First-principles data

| compound | space group | functional | volume by a learned potential, on a structure that it relaxed and DFT didn't [Å³ per atom] | formation energy by a learned potential, on a structure that it relaxed and DFT didn't [eV per atom] | energy above rivals by a learned potential, on a structure that it relaxed and DFT didn't [meV per atom] |
|---|---|---|---|---|---|
| WRe6Pt | Amm2 | a learned potential, on a structure that the potential relaxed and DFT didn't | 14.74 | -0.052 | 63 |